DFT results

compound  space group  theory  remark  energy relative to the composition-weighted average of NiPt and AlPt in their P4/mmm forms [meV/atom]
AlNiPt2  P4/mmm  r2SCAN  doubtful: the cell and its end members may not have kept one structure  -151.6